| compound | theory | remark | result | experiment |
|---|---|---|---|---|
| NiSi2/Si(001) interface, with Ge segregated at the interface | r²SCAN with HSE06 band edges | this method failed its lab check | n-SBH 0.25 eV; p-SBH 0.87 eV | - |
| Ni(001)/Ga2O3(01−12) (corundum type) stack | r²SCAN+rVV10 with HSE06 band edges | - | n-SBH 1.45 eV | Ni on Ga2O3: Schottky barrier for electrons 1.13 eV (film, XPS) |
| orthorhombic Rh2S3(010) with a fcc Cu(110) overlayer | r²SCAN+rVV10 with HSE06 band edges | this method failed a lab check: a barrier's change between two metals on one substrate | n-SBH 0.506 eV; p-SBH 0.639 eV | - |
| HfGa3/Cd2SeTe(110) interface | r²SCAN with HSE06 band edges | this method failed its lab check | n-SBH -0.14 eV; p-SBH 1.24 eV | - |
| orthorhombic PbZrO3(001) with an orthorhombic HfSi2(010) overlayer | r²SCAN+rVV10 with HSE06 band edges | this method failed a lab check: a barrier's change between two metals on one substrate | n-SBH 0.406 eV; p-SBH 3.13 eV | - |
| Ni2Si/GaSb(001) interface | r²SCAN with HSE06 band edges | this method failed a lab check: a barrier's change between two contacts on one III–V crystal; this method failed a lab check: a barrier's change between two nitrides or other such compounds on Si or Ge | n-SBH 0.43 eV; p-SBH 0.10 eV | - |
| Ta2C/Ge(110) interface | r²SCAN with HSE06 band edges | this method failed its lab check | n-SBH 0.29 eV; p-SBH 0.37 eV | - |
| Cu(001)/SrO-terminated cubic perovskite-type SrTiO3(001) stack | r²SCAN+rVV10 with HSE06 band edges | - | n-SBH 0.55 eV | - |